First-principles data

Within HSE06, trigonal Nb2WSi3C6 (space group P3m1) (-2% uniaxial strain parallel to [1-100]) is found to have a density of states within about 0.4 eV of the Fermi energy of 0.202 states/eV per atom.

Within r2SCAN, rhombohedral Sr-Cu-Al compound SrCuAl2 (space group R3m) is found to have a cell volume per atom of 22.9 A^3/atom.